DFT results

According to DFT (r2SCAN), tetragonal cerium dicarbide (I4/mmm) has a plasma frequency of 3.16 eV, a rms Fermi velocity of 3.12 ×10⁵ m/s, a resistivity times mean free path of 18.5 ×10⁻¹⁶ Ω m², a lowest plasma frequency of 2.50 eV, a highest plasma frequency of 4.18 eV and a resistivity times mean free path along best axis of 11.5 ×10⁻¹⁶ Ω m².